DFT results

- the interface of InAs on GaSb(001): HSE06 VBO (InAs relative to GaSb) -0.42 eV, CBO (InAs relative to GaSb) -0.88 eV